Compound, Space group, Theory, Unit cell volume (24 atoms) [Å³]
K2NaTlP2, Ibam, r²SCAN+rVV10, 661.0